Computed values

Compound	Symmetry	Method	Result
MnScCrSe<sub>4</sub> (manganese scandium chromium selenide)	P2/m, No. 10	DFT (r2SCAN)	conventional cell volume (Z = 1) 149.7 Å³
KSrHfBiO6	P4/nmm	SevenNet-0 (machine-learned potential)	unit cell volume 296.4 Å³; number of formula units Z 2; volume per atom 14.82 Å³
TiNbAl6	P4/mmm	SevenNet-0 (machine-learned potential)	volume of the conventional unit cell (8 atoms) 127.8 Å³; volume per atom 15.98 Å³
ordered Cd<sub>0.4</sub>Hg<sub>0.6</sub>S<sub>0.6</sub>Se<sub>0.4</sub>	R-3m, No. 166	DFT (r2SCAN)	unit cell volume (hexagonal axes, 30 atoms) 658.3 Å³; volume per atom 21.94 Å³
MnPdO<sub>4</sub> (manganese palladium oxide)	P2<sub>1</sub>/c, No. 14	DFT (r2SCAN)	cell volume 118.1 Å³; number of formula units Z 2
intermetallic Mn<sub>2</sub>Nb<sub>5</sub>	R-3m, No. 166	DFT (PBEsol)	unit cell volume (hexagonal axes) 323.8 Å³; number of atoms in the cell 21
LaNbO<sub>8</sub>Si<sub>2</sub>	I-4m2, No. 119	DFT (PBEsol)	unit-cell volume 283.4 Å³; number of atoms in the cell 24
hexagonal Ni2In	P63/mmc	SevenNet-l3i5 (machine-learned potential)	volume of the conventional unit cell 84.16 Å³; number of atoms in the cell 6
AlB2-type BaGa2	P6/mmm	DFT (PBEsol)	unit cell volume 83.33 Å³; number of atoms in the cell 3; volume per atom 27.78 Å³
ordered Cs<sub>0.5</sub>Li<sub>1.5</sub>Pt<sub>3</sub>	P-62m, No. 189	DFT (r2SCAN)	unit-cell volume (10 atoms) 196.2 Å³; volume per atom 19.62 Å³
F<sub>5</sub>O<sub>7</sub>V<sub>6</sub>	Pm, No. 6	r2SCAN+U	unit cell volume (18 atoms) 193.3 Å³
Pb<sub>3</sub>Nb<sub>2</sub>ZrO<sub>9</sub> (lead niobium zirconium oxide)	P-3m1, No. 164	DFT (PBEsol)	unit-cell volume (Z = 1) 202.7 Å³